DFT results

Ba2Mo3As3 in P-6m2 | r2SCAN | energy of formation -0.80 eV/atom
Be₂PI in I4̄2d | r2SCAN | energy of formation -0.35 eV/atom
LaRhPdSi₂ in I4̄m2 | r2SCAN | energy of formation -0.99 eV/atom
Rb2VI5 in Cm | r2SCAN+U+rVV10 | energy of formation -1.09 eV/atom
CdBeBr₄ in P4̄2c | r2SCAN+rVV10 | energy of formation -1.05 eV/atom
Pd₂HfSb in P6₃/mmc | r2SCAN | energy of formation -0.65 eV/atom
ZrCu₆Si₂ in P4/mmm | r2SCAN | energy of formation -0.26 eV/atom
W2Ti in Cmmm | PET-OMat-S (machine-learned potential) | energy of formation 0.00 eV/atom
A7 P in R3̄m | r2SCAN+rVV10 | energy of formation 0.05 eV/atom; vs experiment: P (phase not stated): formation enthalpy = -4.2 kcal/mol (relative to solid P4)
NaMnSe₂ in I4̄m2 | SCAN (remark: doubtful: it includes the strain energy of another functional's geometry) | energy of formation -0.84 eV/atom
Ni₅Zn₃ in Cmmm | r2SCAN | energy of formation -0.16 eV/atom
ScZrIn₂ in Cmmm | r2SCAN | energy of formation -0.48 eV/atom
Sc₃Ag₂Zn in P4/mmm | LDA | energy of formation -0.35 eV/atom
YInCO in P6₃mc | HSE06 | energy of formation -1.25 eV/atom
InGa5ScSb7 in R3m | SG4 | energy of formation -0.07 eV/atom
HfTiInGa in P4mm | r2SCAN+SOC | energy of formation -0.37 eV/atom
Ca₂Cu₂Si in Immm | r2SCAN | energy of formation -0.33 eV/atom
MnFeO3 in Ibca | r2SCAN+U | energy of formation -1.84 eV/atom
Pd₃Te₄ in Fd3̄m, ISPIN = 1 | r2SCAN | energy of formation -0.34 eV/atom
Ti₃SnO₈ in P2 | r2SCAN | energy of formation -2.95 eV/atom
chalcopyrite AgAlS₂ | RPA@r2SCAN | energy of formation -1.02 eV/atom
zinc-blende BeSe | rVV10 | energy of formation -0.77 eV/atom
SrGa6 in P4/mmm | PBEsol | energy of formation -0.28 eV/atom
V₂MoIn in P4/mmm | r2SCAN | energy of formation -0.05 eV/atom
Ba₂GeBi₅ in I4mm | r2SCAN+rVV10 | energy of formation -0.48 eV/atom
Rb2S in Pnma | rev-vdW-DF2 | energy of formation -1.09 eV/atom; vs experiment: Rb2S (Fm-3m): formation enthalpy = -83.2 kcal/mol (298 K)
CaZn₂ in Imma | PBE+D3 | energy of formation -0.29 eV/atom; vs experiment: formation enthalpy = -22.5 kcal/mol (298 K)
Cu₂Ga₂Al in P3̄m1 | r2SCAN | energy of formation -0.08 eV/atom
WAl4 in Cm | HSE06 | energy of formation -0.19 eV/atom
Sc3In3Ga2N8 in P2/m | r2SCAN | energy of formation -0.77 eV/atom
Tl₂BiP₂S₇ in C2/c | HSE06 | energy of formation -0.43 eV/atom
Co₂Sn in P6₃/mmc | PBEsol | energy of formation 0.10 eV/atom